Cs2HgSnSe4 (I-42m)
functional: r²SCAN+rVV10
total magnetic moment: 0.00 μB per formula unit

LaV₃O₆ (P4₂/n, tetragonal)
functional: r²SCAN+U
total magnetic moment: 6.0 μB per formula unit

GeFe₂O₄ (I4₁/amd, tetragonal)
functional: PBE+U
total magnetic moment: 0.00 μB per formula unit

PtSeS (P63mc)
functional: r²SCAN+D4
total magnetic moment: 0.00 μB per formula unit

Cs₃KHgSe₃ (P-62c, hexagonal)
functional: r²SCAN+rVV10
total magnetic moment: 0.00 μB per formula unit

TiCo₂Rh (P4/mmm, tetragonal)
functional: r²SCAN
total magnetic moment: 2.79 μB per formula unit

MnSnF₆ (R-3, rhombohedral)
functional: GGA-PBE
total magnetic moment: 0.00 μB per formula unit

SbSe₂ (C2/m, monoclinic)
functional: r²SCAN
total magnetic moment: 0.00 μB per formula unit

LiBe₂AlTe₄ (I-4, tetragonal)
functional: r²SCAN+rVV10
total magnetic moment: 0.00 μB per formula unit

CoFCl (P2₁/m, monoclinic)
functional: rVV10
remark: another spin order may be lower
total magnetic moment: 3.0 μB per formula unit

FeAl2O4 (Fd-3m)
functional: r²SCAN0
remark: in its own antiferromagnetic order
total magnetic moment: 0.00 μB per formula unit

Cs₂Sn₂O₃ (R-3m, rhombohedral)
functional: DFT-LDA
total magnetic moment: 0.00 μB per formula unit